Simulation summary

[r2SCAN] amorphous SiAlScMgON (14.1 at.% Si, 13.4 at.% Al, 9 at.% Sc, 2.8 at.% Mg, 52.8 at.% O and 7.9 at.% N) (remark: a learned potential made the glass): formation energy E_f = -2.890 eV per atom
[r2SCAN] amorphous AlSiYON (17.8 at.% Al, 14 at.% Si, 6.1 at.% Y, 59.1 at.% O and 3.1 at.% N) (remark: a learned potential made the glass): formation energy E_f = -3.050 eV per atom
[r2SCAN] amorphous Si60Y40 oxynitride with 14% N (remark: a learned potential made the glass): formation energy E_f = -2.978 eV per atom
[r2SCAN+D3] amorphous Se-Sb-Ge (22 at.% Sb and 10 at.% Ge, balance Se) (remark: a learned potential made the glass): formation energy E_f = -0.145 eV per atom
[r2SCAN+D3] amorphous Te-Sb-As (23 at.% Sb and 16 at.% As, balance Te) (remark: a learned potential made the glass): formation energy E_f = 0.043 eV per atom
[r2SCAN+D3] amorphous Se-Te-Sb-Si (28.6 at.% Te, 24 at.% Sb and 11 at.% Si, balance Se) (remark: a learned potential made the glass): formation energy E_f = -0.159 eV per atom
[r2SCAN] amorphous Sr49Si35La10Y6 oxynitride with 28% N (remark: a learned potential made the glass): formation energy E_f = -2.639 eV per atom
[r2SCAN+D3] amorphous Te-Ge-Si (21 at.% Ge and 15 at.% Si, balance Te) (remark: a learned potential made the glass): formation energy E_f = 0.040 eV per atom
[r2SCAN] amorphous silicon magnesium aluminum oxide (Mg/(Si+Mg+Al) = 0.3, Al/(Si+Mg+Al) = 0.16) (remark: a learned potential made the glass): formation energy E_f = -2.955 eV per atom
[r2SCAN+D3] amorphous Ge30Sb9Se31.7Te29.3 (remark: a learned potential made the glass): formation energy E_f = -0.075 eV per atom